DFT results

LuHBr2 in R3m by r2SCAN+rVV10 → unit cell volume (hexagonal axes) 250.6 Å³, number of formula units Z 3, volume per atom 20.88 Å³
In2Sr2Si2PN5 in P1 by r²SCAN → volume of the unit cell (12 atoms) 191.0 Å³
Mo2V3TiHf in C2/m by GGA-PBEsol → cell volume V 422.1 Å³, number of atoms in the cell 28, volume per atom 15.07 Å³
IrCo5 in Cmmm by r²SCAN → volume of the conventional unit cell (Z = 2) 139.6 Å³, volume per atom 11.63 Å³
tetragonal YSi2 by GGA-PBEsol → cell volume (Z = 4) 224.5 Å³, volume per atom 18.71 Å³
Zr6BI12 in R-3 by r2SCAN+rVV10 → cell volume V (hexagonal axes, Z = 3) 1858 Å³
MoW2Nb2C5 in P3m1 by r²SCAN → conventional cell volume (Z = 1) 108.3 Å³, volume per atom 10.83 Å³
Hf4KSi6Te2 in Cmmm by r2SCAN+rVV10 → cell volume V 514.3 Å³, number of formula units Z 2
Au2PbSiS4 in I222 by PET-MAD-S 1.6 (machine-learned potential) → cell volume (16 atoms) 387.3 Å³
Bi3Ba5O11 in Amm2 by r²SCAN → unit cell volume 701.9 Å³, number of formula units Z 2
GeTiO3 in Pm-3m by GGA-PBE → unit cell volume (5 atoms) 58.53 Å³
ordered In0.8Al0.2P0.6As0.4 in Imm2 by PET-OMAD-S (machine-learned potential) → volume of the unit cell 506.5 Å³, number of atoms in the cell 20
Co3ScB2 in P6/mmm by r²SCAN → unit-cell volume 60.54 Å³, number of atoms in the cell 6
SbSICl8 in C2/m by r2SCAN+D4 → volume of the conventional unit cell 1280 Å³, number of formula units Z 4, volume per atom 29.08 Å³
Al2ZnGeN4 in Pmn2_1 by r2SCAN+rVV10 → unit cell volume 173.1 Å³, number of formula units Z 2
HfSi2N4 in Pnma by r²SCAN → volume of the unit cell (Z = 4) 303.2 Å³, volume per atom 10.83 Å³